{"formula": "HfTi₃C₂Sb₂", "sg": "P3m1", "xc": "r2SCAN", "E above hull [meV/atom]": 29, "cohesive energy of the solid [eV atom⁻¹]": 5.87, "D(EF) [per eV per atom]": 0.62, "bare Sommerfeld coefficient [mJ/(mol K²)]": 11.76, "theoretical density [g cm⁻³]": 7.88, "formation energy E_f calculated with spin–orbit coupling (SOC) [eV atom⁻¹]": -0.774}
{"formula": "PrNiSi", "sg": "P4/nmm", "xc": "PBEsol+DMFT", "γ [mJ/(mol K²)]": 7.167}
{"formula": "Mn-Fe compound Mn₅Fe", "sg": "Cmmm", "xc": "r2SCAN", "cohesive energy of the solid [eV atom⁻¹]": 3.42, "D(EF) [per eV per atom]": 0.51, "bare Sommerfeld coefficient [mJ/(mol K²)]": 7.26}
{"formula": "Rh-Pt compound Rh₂Pt", "sg": "Pnma", "xc": "r2SCAN", "E above hull [meV/atom]": 3, "cohesive energy of the solid [eV atom⁻¹]": 5.54, "D(EF) [per eV per atom]": 1.51, "bare Sommerfeld coefficient [mJ/(mol K²)]": 10.68, "theoretical density [g cm⁻³]": 15.59, "formation energy E_f calculated with spin–orbit coupling (SOC) [eV atom⁻¹]": -0.028}